DFT results

formula & symmetry & theory & result \\
\hline
Ca5NbN5 & Cm & r²SCAN & single-crystal elastic constant C44 38.2 GPa; single-crystal elastic constant C55 27.0 GPa; single-crystal elastic constant C66 52.0 GPa; single-crystal elastic constant C15 6.1 GPa; single-crystal elastic constant C25 4.1 GPa; single-crystal elastic constant C35 2.3 GPa \\
C5H4N2O5Pb & P21/c & r2SCAN+rVV10 & single-crystal elastic constant C11 68.5 GPa; single-crystal elastic constant C12 54.2 GPa; single-crystal elastic constant C13 27.4 GPa; single-crystal elastic constant C22 118 GPa; single-crystal elastic constant C23 20.6 GPa; single-crystal elastic constant C33 41.1 GPa \\
Ca2Ag3Au & Cm & r²SCAN & single-crystal elastic constant C46 3.2 GPa \\
Hf4NbC5 & I4/m & r²SCAN & single-crystal elastic constant C11 546 GPa; single-crystal elastic constant C12 123 GPa; single-crystal elastic constant C13 114 GPa; single-crystal elastic constant C33 551 GPa; single-crystal elastic constant C44 196 GPa; single-crystal elastic constant C66 204 GPa \\
Mg3ZnAl & C2/m & r²SCAN & single-crystal elastic constant C55 24.2 GPa; single-crystal elastic constant C66 29.2 GPa; single-crystal elastic constant C15 -4.6 GPa; single-crystal elastic constant C25 -2.9 GPa \\
Cu2Ti5S10 & P-1 & r²SCAN & single-crystal elastic constant C45 3.4 GPa; single-crystal elastic constant C46 4.4 GPa; single-crystal elastic constant C56 18.2 GPa \\
ThAl & Cmcm & r²SCAN & single-crystal elastic constant C44 31.3 GPa; single-crystal elastic constant C55 79.8 GPa; single-crystal elastic constant C66 35.0 GPa \\
Ba3MoO6 & C2/m & r²SCAN & single-crystal elastic constant C11 167 GPa; single-crystal elastic constant C12 52.4 GPa; single-crystal elastic constant C13 77.9 GPa; single-crystal elastic constant C22 144 GPa; single-crystal elastic constant C23 89.6 GPa; single-crystal elastic constant C33 145 GPa \\
Mg4RhPtSn2 & P-6m2 & r²SCAN & single-crystal elastic constant C11 187 GPa; single-crystal elastic constant C12 112 GPa; single-crystal elastic constant C13 27.7 GPa; single-crystal elastic constant C33 152 GPa; single-crystal elastic constant C44 43.1 GPa \\
CaSeO4 & Cmce & r²SCAN & single-crystal elastic constant C11 146 GPa; single-crystal elastic constant C12 17.4 GPa; single-crystal elastic constant C13 43.1 GPa; single-crystal elastic constant C22 131 GPa; single-crystal elastic constant C23 36.0 GPa; single-crystal elastic constant C33 146 GPa \\
Dy2SnS5 & Pbam & r²SCAN & single-crystal elastic constant C44 58.1 GPa; single-crystal elastic constant C55 43.1 GPa; single-crystal elastic constant C66 47.0 GPa \\
SrPd2PtAs & P4/nmm & r²SCAN & single-crystal elastic constant C11 148 GPa; single-crystal elastic constant C12 63.2 GPa; single-crystal elastic constant C13 102 GPa; single-crystal elastic constant C33 182 GPa; single-crystal elastic constant C44 50.1 GPa; single-crystal elastic constant C66 40.8 GPa \\
Zr4Co7Si6 & Im-3m & r²SCAN & single-crystal elastic constant C11 317 GPa; single-crystal elastic constant C12 125 GPa; single-crystal elastic constant C44 150 GPa \\
LiBC4O8 & Pnma & r²SCAN & single-crystal elastic constant C11 32.8 GPa; single-crystal elastic constant C12 3.6 GPa; single-crystal elastic constant C13 14.9 GPa; single-crystal elastic constant C22 62.6 GPa; single-crystal elastic constant C23 6.2 GPa; single-crystal elastic constant C33 29.5 GPa \\
C9H6F3NOS & P21 & r2SCAN+rVV10 & single-crystal elastic constant C44 7.0 GPa; single-crystal elastic constant C55 7.0 GPa; single-crystal elastic constant C66 7.1 GPa; single-crystal elastic constant C15 0.4 GPa; single-crystal elastic constant C25 -2.3 GPa; single-crystal elastic constant C35 3.7 GPa \\
BiAlTeCl4 & I-4 & r2SCAN+rVV10 and r2SCAN & single-crystal elastic constant C11 33.1 GPa; single-crystal elastic constant C12 11.9 GPa; single-crystal elastic constant C13 11.7 GPa; single-crystal elastic constant C33 22.8 GPa; single-crystal elastic constant C44 5.0 GPa; single-crystal elastic constant C66 7.8 GPa \\